Calculations on triclinic EuHP<sub>4</sub>O<sub>12</sub> [P-1] with r2SCAN shifted to the HSE06 gap yield a refractive index n for 589 nm light polarised nearly normal to the b–c plane of 1.55, a n(589 nm) at 41° from the b axis of 1.56 and a n(589 nm) at 49° from the b axis of 1.60.
Calculations on orthorhombic Sr<sub>3</sub>TeO<sub>4</sub>I<sub>2</sub> [Amm2] with r2SCAN shifted to the HSE06 gap yield an index of refraction along a at a wavelength of 589 nm of 2.04, a refractive index for 589 nm light polarised parallel to the b-axis of 2.04 and a n<sub>c</sub>(589 nm) of 1.94.
With r2SCAN+rVV10 shifted to the HSE06 gap, we obtain for monoclinic CaYAgSe<sub>3</sub> [P2<sub>1</sub>/m] a RI (λ = 589 nm, ⊥ ab plane) of 2.84, a refractive index for 589 nm light polarised parallel to the b-axis of 2.88 and an index of refraction along a at a wavelength of 589 nm of 2.92.
With r2SCAN+rVV10 shifted to the HSE06 gap, we obtain for C2H8CoMoN2O4 [P21/c] a refractive index along a* (λ = 589 nm) of 1.80, a refractive index for 589 nm light polarised parallel to the b-axis of 1.83 and a n<sub>c</sub>(589 nm) of 1.86.
Calculations on orthorhombic Rb<sub>2</sub>Ni<sub>3</sub>Se<sub>4</sub> [Fmmm] with r2SCAN+rVV10 shifted to the HSE06 gap yield an index of refraction along a at a wavelength of 589 nm of 2.97, a refractive index for 589 nm light polarised parallel to the b-axis of 2.99 and a n<sub>c</sub>(589 nm) of 3.06.
Calculations on triclinic gold triiodide [P-1] with r2SCAN+rVV10 shifted to the HSE06 gap yield a principal index of refraction at λ = 589 nm with vibration direction 36° from c of 2.38, a refractive index at 589 nm in a direction 50° from the a axis of 2.03 and a n(589 nm) at 35° from the b axis of 2.83.
With r2SCAN shifted to the HSE06 gap, we obtain for hexagonal La<sub>3</sub>BeCrS<sub>7</sub> [P6<sub>3</sub>] a real part of the refractive index at 589 nm with the electric field perpendicular to c of 2.80 and a n<sub>c</sub>(589 nm) of 2.89.
Calculations on monoclinic Rb<sub>2</sub>(OH)I [P2<sub>1</sub>/m] with r2SCAN+rVV10 shifted to the HSE06 gap yield a refractive index for 589 nm light polarised parallel to the b-axis of 1.68, a refractive index at 589 nm in a direction 34° from the a axis of 1.69 and a principal index of refraction at λ = 589 nm with vibration direction 15° from c of 1.69.
With r2SCAN+rVV10 shifted to the HSE06 gap, we obtain for monoclinic AgW<sub>2</sub>O<sub>2</sub>F<sub>9</sub> [P2/c] a refractive index at 589 nm in a direction 5° from the a axis of 1.69, a refractive index for 589 nm light polarised parallel to the b-axis of 1.71 and a refractive index at 589 nm nearly normal to the ab plane of 1.81.
With r2SCAN+rVV10 shifted to the HSE06 gap, we obtain for trigonal TlSmSnBr<sub>6</sub> [P312] a real part of the refractive index at 589 nm with the electric field perpendicular to c of 2.17 and a n<sub>c</sub>(589 nm) of 2.10.
With r2SCAN+U shifted to the HSE06 gap, we obtain for monoclinic Na<sub>2</sub>CaUO<sub>4</sub> [P2/m] a refractive index at 589 nm in a direction 30° from the a axis of 1.81, a principal index of refraction at λ = 589 nm with vibration direction 11° from c of 1.97 and a refractive index for 589 nm light polarised parallel to the b-axis of 2.09.
With r2SCAN+U+rVV10 shifted to the HSE06 gap, we obtain for monoclinic SrCa<sub>2</sub>MnBr<sub>8</sub> [P2/m] a refractive index at 589 nm in a direction 24° from the a axis of 1.83, a principal index of refraction at λ = 589 nm with vibration direction 23° from c of 1.83 and a refractive index for 589 nm light polarised parallel to the b-axis of 1.85.
Calculations on monoclinic SrSnV<sub>2</sub>O<sub>8</sub> [C2/c] with r2SCAN shifted to the HSE06 gap yield a n<sub>c</sub>(589 nm) of 1.92, a refractive index for 589 nm light polarised parallel to the b-axis of 1.94 and a refractive index along a* (λ = 589 nm) of 2.01.
With r2SCAN shifted to the HSE06 gap, we obtain for rhombohedral ZnTe<sub>6</sub>O<sub>13</sub> [R-3] a real part of the refractive index at 589 nm with the electric field perpendicular to c of 2.30 and a n<sub>c</sub>(589 nm) of 2.20.
With r2SCAN+rVV10 shifted to the HSE06 gap, we obtain for triclinic AgCdCl<sub>6</sub> [P-1] a principal index of refraction at λ = 589 nm with vibration direction 12° from c of 0.96, a refractive index at 589 nm in a direction 48° from the a axis of 1.80 and a refractive index at 589 nm in a direction 43° from the a axis of 1.84.
With r2SCAN+rVV10 shifted to the HSE06 gap, we obtain for trigonal PaP<sub>2</sub>O<sub>6</sub>F<sub>2</sub> [P-3m1] a real part of the refractive index at 589 nm with the electric field perpendicular to c of 1.65 and a n<sub>c</sub>(589 nm) of 1.58.
With r2SCAN+rVV10 shifted to the HSE06 gap, we obtain for triclinic C<sub>16</sub>H<sub>16</sub>CoN<sub>2</sub>O<sub>4</sub> [P-1] a refractive index at 589 nm in a direction 39° from the a axis of 1.60, a n(589 nm) at 52° from the b axis of 1.82 and a principal index of refraction at λ = 589 nm with vibration direction 49° from c of 2.06.
Calculations on Li5GaO4 [Pmmn] with r2SCAN shifted to the HSE06 gap yield an index of refraction along a at a wavelength of 589 nm of 1.67, a refractive index for 589 nm light polarised parallel to the b-axis of 1.69 and a n<sub>c</sub>(589 nm) of 1.66.
Calculations on C12H16Cl4N2O6Pd [P-1] with r2SCAN+rVV10 shifted to the HSE06 gap yield a principal index of refraction at λ = 589 nm with vibration direction 44° from c of 1.61, a refractive index at 589 nm in a direction 31° from the a axis of 1.94 and a n(589 nm) at 18° from the b axis of 1.96.
Calculations on hexagonal FrAs<sub>4</sub>O<sub>6</sub>Br [P6/mmm] with r2SCAN+rVV10 shifted to the HSE06 gap yield a real part of the refractive index at 589 nm with the electric field perpendicular to c of 2.04 and a n<sub>c</sub>(589 nm) of 1.89.
Calculations on orthorhombic YAgHfS<sub>4</sub> [Imma] with r2SCAN shifted to the HSE06 gap yield an index of refraction along a at a wavelength of 589 nm of 2.88, a refractive index for 589 nm light polarised parallel to the b-axis of 2.89 and a n<sub>c</sub>(589 nm) of 2.87.
With r2SCAN shifted to the HSE06 gap, we obtain for tetragonal Cs<sub>4</sub>NpF<sub>10</sub> [I4/m] a real part of the refractive index at 589 nm with the electric field perpendicular to c of 1.46 and a n<sub>c</sub>(589 nm) of 1.33.
Calculations on rhombohedral CaBi<sub>2</sub>HfO<sub>6</sub> [R3] with r2SCAN shifted to the HSE06 gap yield a real part of the refractive index at 589 nm with the electric field perpendicular to c of 2.31 and a n<sub>c</sub>(589 nm) of 2.26.